## tetragonal Ge3IrSr (I4mm, tetragonal)
PBEsol results
conventional cell volume: 199.5 Å³
number of formula units Z: 2
volume per atom: 19.95 Å³

## Li2Sn5 (P4/mbm)
PBE results
conventional cell volume: 338.8 Å³
number of atoms in the cell: 14

## tetragonal CuNbNi2 (P4/mmm, tetragonal)
HSE06 results
conventional cell volume (4 atoms): 50.87 Å³

## orthorhombic Ge2O6Sn (C222, orthorhombic)
rigid-ion Morse (force field) results
conventional cell volume: 345.7 Å³
number of formula units Z: 2